DFT results

| Compound | Space group | System | Theory | Result |
|---|---|---|---|---|
| tetragonal Bi$_2$O$_2$Se(112) deposited on cubic BaO(100) | - | - | r2SCAN+rVV10 with HSE06 band edges | valence offset (film less substrate) 0.380 eV; conduction offset (film less substrate) -1.90 eV |
| Bi$_4$Ge$_3$O$_{12}$ | I-43d, cubic | - | r2SCAN+D4 | energy of formation -1.65 eV/atom |
| Y2PtAl3 | P63/mmc | - | DFT-r2SCAN | states at Fermi level with spin-orbit coupling 0.76 per eV per atom; cohesive energy with spin-orbit coupling 4.88 eV/atom |
| ScWMn4 | F-43m | - | DFT-r2SCAN | bulk modulus 93 GPa |
| ZnBa$_2$SbN | P2$_1$/m, monoclinic | - | HSE06+SOC | undoped conductivity over relaxation time (best conducting, 600 K) 0.0026 ×10¹⁸ per Ω m s; undoped conductivity over relaxation time (best conducting, 900 K) 0.10 ×10¹⁸ per Ω m s; undoped conductivity over relaxation time (second, 600 K) 0.00062 ×10¹⁸ per Ω m s; undoped conductivity over relaxation time (second, 900 K) 0.022 ×10¹⁸ per Ω m s; undoped conductivity over relaxation time (third, 600 K) 0.00024 ×10¹⁸ per Ω m s; undoped conductivity over relaxation time (third, 900 K) 0.0083 ×10¹⁸ per Ω m s |
| Y2FePt3Ge4 | P-4m2 | - | DFT-r2SCAN | electrons per atom (filled shells, Y 4d) 2.0; band centre from the Fermi level (filled shells, Y 4d) -2.78 eV; electrons per atom (filled shells, Fe 3d) 6.7; band centre from the Fermi level (filled shells, Fe 3d) -2.81 eV; electrons per atom (filled shells, Pt 5d) 9.0; band centre from the Fermi level (filled shells, Pt 5d) -4.17 eV |
| HfSnPtTe6 | P3m1 | at 3 GPa | TM | density of states within about 0.2 eV of the Fermi level 0.368 states/eV per atom |
| Sr$_2$Cu$_2$HfSe$_5$ (strontium copper hafnium selenide) | C2/m, monoclinic | (010) surface, 8.0 Å thick layer | HISS+SOC | calculated smallest direct gap 2.529 eV |
| BaCu$_3$Si (barium copper silicide) | P4/nmm, tetragonal | - | DFT-r2SCAN | absorption of a small sphere in water (400 to 700 nm) 22 μm²/μm³; absorption of a small sphere in water (700 to 1350 nm) 6.4 μm²/μm³ |
| Cu$_4$CrSe$_4$ (copper chromium selenide) | I-42m, tetragonal | - | DFT-r2SCAN | rms displacement along one axis at 298 K (Cu) 0.124 Å; rms displacement along one axis at 298 K (Cr) 0.092 Å; rms displacement along one axis at 298 K (Se) 0.105 Å |
| Be$_2$(AsO$_4$)(OH)·2H$_2$O | P2$_1$/c, monoclinic | - | r2SCAN+rVV10 | rms displacement along one axis at 298 K (Be) 0.102 Å; rms displacement along one axis at 298 K (H) 0.171 Å; rms displacement along one axis at 298 K (As) 0.088 Å; rms displacement along one axis at 298 K (O) 0.121 Å |
| pyrochlore Ir$_2$Lu$_2$O$_7$ | - | - | DFT-r2SCAN | colour CIELAB (L*) 45; colour CIELAB (a*) -2; colour CIELAB (b*) -8; colour CIELAB (C*) 9 |